NiCr₂SnO₆ (R3) | GGA-PBEsol | volume: 10 Å³ per atom